DFT results

crystal	symmetry	theory	ρph(300 K) along the most conductive axis [micro-ohm cm]	ratio of the largest to the smallest principal resistivity	phonon-limited electrical resistivity at 77 K from the Ziman formula [micro-ohm cm]	phonon-limited TCR at room temperature [% per K]	Drude scattering time τ at room temperature [fs]	plasma frequency (PBEsol) [eV]
hexagonal CaZnSi	No. 194	DFT-PBEsol	56.40	2.05	9.84	0.371	20.9	1.86